DFT results

Calculations on the (10-14) facet of calcite (CaCO3) (terminated by O over CaCO) with r2SCAN yield a theoretical surface bandgap Eg of 5.31 eV.

With r2SCAN, we obtain for the (100) surface of Ca3In2P4 (space group Pnnm) (ending in half a plane of Ca over In) a theoretical surface bandgap Eg of 1.15 eV.

With r2SCAN, we obtain for the (100) surface of Ca2V2O7 (space group P-1) (ending in O over O and O) a theoretical surface bandgap Eg of 2.93 eV.

With r2SCAN, we obtain for a (010)-oriented Sn4AuK3 surface (space group Pmmn) (terminated by K over Sn) (remark: The ionisation energy lies outside the usual range, so it may be wrong) a theoretical surface bandgap Eg of 0.62 eV.

Calculations on a (001)-oriented CrSr2N3 surface (space group P-1) (terminated by N over Sr) with r2SCAN yield a theoretical surface bandgap Eg of 0.93 eV.

With r2SCAN, we obtain for a (110)-oriented Al3LaO6 surface (space group C2/c) (terminated by O over LaAlO2) a theoretical surface bandgap Eg of 3.56 eV.

Calculations on the (011) surface of ZnScInS4 (space group Imma) (ending in half a plane of In over Zn) with r2SCAN yield a theoretical surface bandgap Eg of 0.25 eV.